Task: estimate the HSE06 result for a missing Si atom neighboring N replacing C (V_Si–N_C) in 3C-SiC in F-43m (remark: v_Si can rearrange into a lower defect).
Answer: binding energy (positive if they attract) (Fermi level at mid-gap) 1.48 eV, binding energy (positive if they attract) (Fermi level at the conduction band's bottom) 2.39 eV and binding energy (positive if they attract) (between neutral defects) 2.59 eV

Task: estimate the HSE06 result for Li replacing Zn neighboring F replacing O (Li_Zn–F_O) in ZnO (remark: a level of Li_Zn(0) may be missing; Li_Zn probably holds its hole too weakly here).
Answer: binding energy (positive if they attract) (Fermi level at the valence band's top) 0.77 eV and binding energy (positive if they attract) (between neutral defects) 3.30 eV

Task: estimate the HSE06 result for Al on Ga's site next to Zn on Ga's site in InGaZnO4 in P2/m (an ordered alloy).
Answer: binding energy (positive if they attract) (Fermi level at the valence band's top) 0.07 eV, binding energy (positive if they attract) (Fermi level at mid-gap) 0.04 eV, binding energy (positive if they attract) (Fermi level at the conduction band's bottom) 0.04 eV and binding energy (positive if they attract) (between neutral defects) 0.12 eV

Task: estimate the HSE06 result for Mg on Hf's site next to Nb on Hf's site in monoclinic HfO2 in P21/c.
Answer: binding energy (positive if they attract) (Mg_Hf(-2) + Nb_Hf(+1) → Mg_Hf–Nb_Hf(-1)) 0.65 eV, binding energy (positive if they attract) (Mg_Hf(-2) + Nb_Hf(0) → Mg_Hf–Nb_Hf(-2)) 0.12 eV and binding energy (positive if they attract) (Mg_Hf(-2) + Nb_Hf(-1) → Mg_Hf–Nb_Hf(-3)) -0.39 eV